Calculated properties

When MnTlLiBr4 (space group I-4) is calculated with r2SCAN+U+rVV10, the separation of the two highest valence bands in the VBM spin channel is 0.29 eV.
We ran r2SCAN+rVV10 on PbSe2 (space group C2/m) and found that its band gap pressure coefficient is 58.0 meV/GPa, its calculated volume deformation potential of the band gap aV is -1.43 eV, its calculated volume deformation potential of the minimum direct band gap is -1.68 eV and its hydrostatic bulk modulus is 24.7 GPa.